Simulation summary

According to HSE06 hybrid DFT, tetragonal In2 Li1 Sb1 Te2 (space group I-4m2) ((110) in-plane biaxial strain of +1.5%, no out-of-plane cell relaxation) has a mean distance to the nearest neighbour of 2.818 Å, a shortest distance from Li to its first shell of neighbours of 2.804 Å and a longest distance from Li to its first shell of neighbours of 2.804 Å.

According to r2SCAN+D3(BJ), a sheet of W2STe3 (space group Pm) (2 layers) has a mean distance to the nearest neighbour of 2.610 Å, a height between the outermost atoms of 11.08 Å and a mean spacing of the layers of 7.048 Å.

According to r2SCAN meta-GGA, rhombohedral Mo3 S4 (space group R-3) ([11-20]–[0001] shear strain: +1.5%) has a mean distance to the nearest neighbour of 2.420 Å, a shortest distance from S to its first shell of neighbours of 2.411 Å and a longest distance from S to its first shell of neighbours of 2.454 Å.

According to r2SCAN meta-GGA, orthorhombic Al1 Hf2 N3 (space group Immm) (fixed Hf2ZrN3 cell) has a mean distance to the nearest neighbour of 2.205 Å and a mean distance from the Al site to its 6 nearest neighbours of 2.190 Å.

At the r2SCAN meta-GGA level, wurtzite MgTe ([11-20]–[1-100] shear strain: +1.5%) shows a mean distance to the nearest neighbour of 2.796 Å, a shortest distance from Te to its first shell of neighbours of 2.796 Å and a longest distance from Te to its first shell of neighbours of 2.805 Å.

At the r2SCAN meta-GGA level, a tetragonal Nb1 Pd8(100) slab (space group I4/mmm) (thickness t = 12.4 Å) shows a mean distance to the nearest neighbour of 2.701 Å, a distance between the film's outermost nuclei of 10.97 Å and a shortest distance between two atoms of 2.677 Å.

According to r2SCAN meta-GGA, Ca2SF2 (space group P-3m1) (+1.5% shear strain between [0001] and [1-100]) has a mean distance to the nearest neighbour of 2.433 Å, a shortest distance from S to its first shell of neighbours of 2.809 Å and a longest distance from S to its first shell of neighbours of 2.833 Å.

At the rVV10 level, rhombohedral Te8 Ti1 V3 (space group R-3m) (++− spin pattern) shows a mean distance to the nearest neighbour of 2.754 Å.

According to r2SCAN meta-GGA, hexagonal In1 Mg2 (space group P-62m) (fixed Mg2Ge cell) has a mean distance to the nearest neighbour of 2.776 Å and a mean distance from the In site to its 9 nearest neighbours of 2.847 Å.

At the HSE06 hybrid DFT level, a tetragonal Pb1 S5 Sn4(100) slab (space group I4) (thickness t = 4.6 Å) shows a mean distance to the nearest neighbour of 2.543 Å, a distance between the film's outermost nuclei of 3.547 Å and a shortest distance between two atoms of 2.462 Å.

According to HSE06 hybrid DFT, an orthorhombic Cd2 Hg1 Se1 Te2(010) slab (space group Cmc21) (thickness t = 11.7 Å) has a mean distance to the nearest neighbour of 2.685 Å, a distance between the film's outermost nuclei of 9.740 Å and a shortest distance between two atoms of 2.533 Å.

At the DFT (PBEsol) level, ZnY3N (space group Pm-3m) (on the lattice of MgY3N) shows a mean distance to the nearest neighbour of 2.611 Å and a mean distance from the Zn site to its 12 nearest neighbours of 3.410 Å.